DFT results

monoclinic Bi1 Gd3 O3 in C2/m / r2SCAN shifted to the HSE06 gap / computed E$_{onset}$ − E$_g$ 0.14 eV / optical absorption coefficient for vertical transitions at a wavelength of 589 nm 11 per μm / ideal solar cell efficiency for a 0.5 μm thick absorber with direct absorption only 25.0 %
rhombohedral C1 N1 O1 Rb1 in R3m / r²SCAN / mean atomic volume 22.9 A^3/atom